Zn2CuMg2 (Pmmn, orthorhombic) by r²SCAN → λ at the reflectance dip 690 nm, R at the reflectance dip 70 %